Simulation summary

zircon-type TiSiO4
functional: r2SCAN
lattice thermal conductivity along a at 300 K by the Boltzmann equation in r2SCAN: 9.44 W/(m K)
lattice thermal conductivity along b at 300 K by the Boltzmann equation in r2SCAN: 9.44 W/(m K)
lattice thermal conductivity along c at 300 K by the Boltzmann equation in r2SCAN: 7.95 W/(m K)
free path beyond which half of the heat is carried at 300 K by the Boltzmann equation in r2SCAN: 10.8 nm
mean lattice thermal conductivity with one isotope of each element at 300 K by the Boltzmann equation in r2SCAN: 8.99 W/(m K)
share of the heat-carrying phonons' scattering that is by four-phonon collisions at 300 K by the Boltzmann equation in r2SCAN: 8.5 %